Calculated properties

Within r²SCAN, Au4BaSi [Cmcm] is found to have an absorptive part of the interband relative permittivity at 0.5 eV of 66, an absorptive part of the interband relative permittivity at 0.75 eV of 67, an absorptive part of the interband relative permittivity at 1 eV of 45, an absorptive part of the interband relative permittivity at 1.25 eV of 33, an absorptive part of the interband relative permittivity at 1.5 eV of 26 and an absorptive part of the interband relative permittivity at 2 eV of 14. Within r²SCAN, double perovskite NbScBa2O6 is found to have a conduction-band effective mass of 0.74 m_0. Within r2SCAN+rVV10, a neutral Se-on-Te antisite in TaWSe3Te [Imm2] (24-atom cell) is found to have a mean radial shift ⟨Δr⟩ of the defect's first neighbours (negative if inward) of -0.044 Å and a maximum atomic displacement in the host lattice of 0.050 Å. Within r2SCAN+U, CrMnMg14O16 [Pmmm] is found to have a Pugh's ductility index (B/G) of 1.41, a longitudinal sound velocity v_L of 9.18 km/s, a speed of sound (transverse waves) of 5.54 km/s, an average sound velocity of 6.13 km/s, a Debye characteristic temperature of 861 K and a κ_ph,min of 2.5 W/(m K). Within r²SCAN, Zr2RhGa2 [P4/mbm] is found to have a V_zz(Ga) of 2.49 ×10²¹ V/m², a quadrupole asymmetry parameter for gallium of 0.43, an absolute value of eQV_zz/h at the gallium nucleus of 10.3 MHz and a highest nuclear quadrupole resonance frequency of gallium of 5.30 MHz. LiSeO3F [C2/m] was studied in HSE06+D3(BJ), where its atomic volume equals 13.6 Å³/atom. Within rVV10, CdAsI [P21/m] (using the CdSbI cell parameters) is found to have a mean nearest-neighbour (NN) spacing of 2.783 Å and a mean bond length between the As site and its 4 nearest neighbours of 2.730 Å. C replacing N (C_{N}) in Ga7BN8 [Cm] (4b site (0.08, 0.28, 0.53)) was studied in HSE, where its free-to-bound emission linewidth at 300 K (electron capture in charge state 0) equals 0.54 eV. ordered Mg0.5Zn0.5Ga3 [P4/mmm] was studied in r²SCAN, where its ε_1 at 633 nm equals -56 and its imaginary relative permittivity (2nk) at 633 nm equals 20. Within r2SCAN+rVV10, UBr2F2 [C2/m] is found to have a F 2p PDOS per atom integrated over occupied states of 5.4 and a barycentre of the filled part of the F 2p band referenced to the valence band edge E_v of -5.62 eV. Al2ZnAu4Sc [R-3m] was studied in r²SCAN, where its bulk modulus K equals 116 GPa. aluminum selenide (Al2Se3) [Pna21] was studied in GGA-PBEsol (remark: doubtful), where its conduction-band effective mass equals 0.13 m_0. Within GGA-PBEsol, BaAsH [P21/m] is found to have a formation energy of -0.75 eV atom⁻¹. Within r²SCAN, Mg2SrGe2 [I4/mmm] is found to have an atomic volume of 23.4 Å³/atom. Within r²SCAN, a (001) slab of In4IrBa [Pmma] (top layer Ba, then 2 In) is found to have a γ_surf of 0.66 J/m2. Ni replacing Ge (Ni_{Ge}) (site 1 of 2) in Y8Ge5Te [I-4] (substituted fraction x = 1/10) was studied in HSE, where its mean density of states in a window of roughly ±0.4 eV centred on E_F equals 0.490 states/eV per atom. Pb7S5Se2 [C2/m] ((001) plane strained biaxially by +3%) was studied in r2SCAN+rVV10, where its calculated E_g^dir equals 0.700 eV. Within r2SCAN+U, FeMnBaF7 [C2/c] (remark: without LO-TO splitting) is found to have a highest Γ-point phonon frequency of 544 cm^-1. MoZr2GaN5 [P3] was studied in r²SCAN, where its theoretical density equals 6.22 g/cm^3, its decomposition energy (negative if stable) equals 147 meV per atom, its crystal binding energy relative to isolated atoms equals 5.95 eV atom⁻¹ and its Fermi-level density of states equals 0.14 per eV per atom. Within r²SCAN, Ga3Au5Ba [Cmcm] is found to have a Ba 5p PDOS per atom integrated over occupied states of 6.0, a centroid of the occupied Ba 5p PDOS (E_F = 0) of -13.85 eV, an Au 5d PDOS per atom integrated over occupied states of 9.6, a centroid of the occupied Au 5d PDOS (E_F = 0) of -4.87 eV, a Ga 4s PDOS per atom integrated over occupied states of 1.5 and a centroid of the occupied Ga 4s PDOS (E_F = 0) of -6.51 eV. Al10Cu2Ca [Fmmm] was studied in r²SCAN, where its C_abs/V of a small sphere in water (400–700 nm) equals 6.6 μm²/μm³ and its C_abs/V of a small sphere in water (700–1350 nm) equals 1.9 μm²/μm³. Within r2SCAN+rVV10, ScK2CsI6 [R3] is found to have an absolute value of eQV_zz/h at the scandium nucleus of 1.00 MHz and a highest nuclear quadrupole resonance frequency of scandium of 0.215 MHz. Within r²SCAN, Hf4NbN4 [I4/m] is found to have an atomic volume of 12.6 Å³/atom. Within GGA-PBEsol, ZnS [P63mc] (+0.5% uniaxial strain along [1-100]) is found to have a softest optical mode frequency at q = 0 (negative if unstable) of 17.54 cm^-1.